Simulation summary

r2SCAN+rVV10 gives AgTeSeCl (space group P21/c) an energy above hull of 0.0 meV/atom, a cohesive energy of 2.78 eV/atom, a density of 5.38 g/cm³ and a formation energy with spin-orbit coupling of -0.357 eV/atom.

PET-OMat-S (machine-learned potential) predicts that Nb₃As (space group Pm-3n) has a lowest optical phonon at the zone centre (negative if imaginary) of 69.38 cm⁻¹.

DFT (r2SCAN) gives GaAlTeO₆ (space group P4₂nm) a largest shear thickness coupling k2 of 0.0 %, a largest clamped film e31f of 0.03 C/m² and a largest harvesting figure of 0.01 GPa.

strained cells' levels (r2SCAN, without spin-orbit coupling) predicts that wurtzite CdTe (space group P63mc) has an electrons' deformation potential of 5.4 eV.

r2SCAN with HSE06 band edges gives ordered Mg₀.₅Zn₀.₅S (space group Pmc2₁) a p type limit above valence band of 0.22 eV and a n type limit below conduction band of 0.11 eV.

DFT (r2SCAN) predicts that Ti₆WFe₅ (space group Immm) has a mean Bader basin volume (Ti) of 10.2 Å³, a mean Bader basin volume (W) of 21.8 Å³ and a mean Bader basin volume (Fe) of 16.8 Å³.

DFT (r2SCAN) gives ZrNb3B4 (space group Pmm2) a states at the Fermi level of 0.24 per eV per atom.

DFT (r2SCAN) gives a neutral aluminum monovacancy (V_Al) in hexagonal YPdAl (space group P-62m) (Al-rich) a defect formation energy of 1.99 eV.

Measurements on unstrained ZnSe (zincblende, F-43m) find a band gap of 2.67 eV. DFT (PBEsol) gives ZnSe (zinc selenide) (space group R3m) (on the lattice of ZnS) a calculated band gap of 1.92 eV.

r2SCAN with HSE06 band edges predicts that the MgCu₂/AlN (0001) contact (remark: this method failed its lab check) has an electron barrier of 2.87 eV and a hole barrier of 2.74 eV.

hybrid DFT (HSE06) gives NiCoAs₂S₂ (space group P2₁) a calculated band gap of 0.00 eV.

DFT (r2SCAN) gives VCo₅Ga₂ (space group I4/mmm) a log moment slope with log volume of 1.17 and a hydrostatic bulk modulus of 183 GPa.

SevenNet-l3i5 (machine-learned potential) gives SbAuF₆ (space group Fm-3m) a shear modulus (Hill average) of 0.84 GPa, a Young's modulus (Hill average) of 2.49 GPa, an elastic constant C11 of 23.20 GPa, an elastic constant C12 of 22.88 GPa, an elastic constant C44 of 2.10 GPa and a Poisson's ratio (Hill average) of 0.482.

PET-OMat-S (machine-learned potential) gives Sr₄CuAu (space group P4/mmm) a lowest optical phonon at the zone centre (negative if imaginary) of -41.59 cm⁻¹.

r2SCAN+SOC predicts that the MgPd₅Ag₄(110) surface (space group P4/mmm) (6.7 Å film) (remark: doubtful: it includes the strain energy of another functional's geometry) has a surface energy of 1.28 J/m².

r2SCAN shifted to the HSE06 gap predicts that Ba₅SiO₄Cl₆ (space group C2/c) has an onset of direct absorption at 1 per μm of 6.59 eV, a calculated onset above band gap of 0.37 eV, an onset of direct absorption at 10 per μm of 7.10 eV, a direct absorption at 589 nm of 0.00 per μm and an efficiency of an ideal solar cell 0.5 μm thick by direct absorption of 0.0 %.

DFT (r2SCAN) predicts that ScPdGa₂ (space group Cmcm) has a field gradient Vzz (Sc) of 1.56 ×10²¹ V/m², a field gradient's asymmetry (Sc) of 0.92, a quadrupole coupling size (Sc) of 8.31 MHz, a highest NQR line (Sc) of 1.62 MHz, a field gradient Vzz (Pd) of 4.17 ×10²¹ V/m² and a field gradient's asymmetry (Pd) of 0.46.

PBE0 gives a lithium–carbon defect pair (Liᵢ–C_O) in alpha-quartz silica (remark: the host may rearrange around C_O–Li_i(+3); C_O–Li_i(+3) may not be converged) a binding energy (positive if they attract) (C_O(+2) + Li_i(+1) → C_O–Li_i(+3)) of -1.69 eV.

DFT (r2SCAN) gives Ir-193 Mossbauer data on Mg₆Rh₂Ir (space group P-3m1) an isomer shift against Ir metal (Ir) of -0.25 mm/s.

In experiments on KSi2O4(OH) (phase not stated), the density is 2.417 g/cm³ (orthorhombic). DFT (r2SCAN) predicts that KSi₂O₄(OH) (potassium hydrogen disilicate) (space group C2/m) has an energy above hull of 0.0 meV/atom, a cohesive energy of 5.55 eV/atom and a density of 2.37 g/cm³.

r2SCAN with HSE06 band edges gives a sulfur-for-oxygen substitution (S_O) in ErPO₄ (erbium phosphate) (space group I4₁/amd) (in the growth that favours it most) (remark: further charges may be stable) a formation energy with Fermi level in mid gap of 2.06 eV.

r2SCAN+rVV10 gives Rb4MgCd3Cl12 (space group Im-3m) a mean electron mass of 0.32 electron masses.

r2SCAN+rVV10 gives C₁₄H₁₄CdCl₂N₂O (space group P-1) a hole mass (at 12° from [1−11]) of 2.0 m_e and a hole mass (at 17° from the normal to the bc plane) of 2.5 m_e.

In the lab, Zr5Si3 (P63/mcm) shows a Young's modulus of 220 GPa and a density of 6.04 g/cm³ (X-ray). DFT (r2SCAN) gives Zr₅Si₃ (space group I4/mcm) a shear modulus of 60.7 GPa, a Young's modulus of 158 GPa, a Poisson ratio of 0.30, a density of 5.91 g/cm³, a hydrostatic bulk modulus of 131 GPa and a universal anisotropy index of 1.2.

hybrid DFT (HSE06) gives a chlorine–carbon defect pair (Cl_O–C_O) in m-zirconia (remark: the host may rearrange around C_O–Cl_O(+7); C_O–Cl_O(+7) may not be converged; C_O(+6) may not be converged; the host may rearrange around Cl_O(+3); a level of C_O–Cl_O may be missing) a binding energy (positive if they attract) (Fermi level at the host's own trapped hole's level) of -0.97 eV.

TPSS predicts that VMo3 (space group Fm-3m) has a density of states within about 0.2 eV of the Fermi level of 0.539 states/eV per atom and a mean Fermi velocity of 6.424 10⁵ m/s.

DFT (r2SCAN) predicts that Rb3RuF6 (space group P-1) has an other spins edge below the valence band top of 0.38 eV and an other spins edge above the conduction band bottom of 1.54 eV.

r2SCAN+SOC predicts that Fe2Pd5Pt5 (space group C2/m) has a magnetic anisotropy constant of 4.21 MJ/m³, a magnetic anisotropy energy of 2.3 meV per magnetic atom, a magnetic anisotropy field of 16 T, a magnetic hardness parameter of 3.37, a bound on the energy product of 93 kJ/m³ and a spin magnetisation of 0.68 T.

r2SCAN+SOC predicts that holes in Ba2Mg3H10 (space group C2/m) has a Seebeck coefficient at 600 K (doping 1e+18 per cm³) of 731 μV/K, a Seebeck coefficient at 600 K (doping 1e+19 per cm³) of 532 μV/K, a Seebeck coefficient at 600 K (doping 1e+20 per cm³) of 335 μV/K and a Seebeck coefficient at 600 K (doping 1e+21 per cm³) of 140 μV/K.

DFT (r2SCAN) predicts that Pb₂UO₅ (space group C2/c) has a field gradient Vzz (Pb) of 14.6 ×10²¹ V/m², a field gradient's asymmetry (Pb) of 0.70, a field gradient Vzz (U) of 31.3 ×10²¹ V/m² and a field gradient's asymmetry (U) of 0.42.

r2SCAN+SOC gives TaCoNi₆ (space group P4/mmm) an orbital moments (spins along a, Co) of 0.078 μB.

r2SCAN+rVV10 with HSE06 band edges predicts that the hydrogen interstitial (Hᵢ) in defect chalcopyrite zinc gallium telluride has a transition level above valence band (+1/-1) of 1.00 eV and a transition level below conduction band (+1/-1) of 0.80 eV.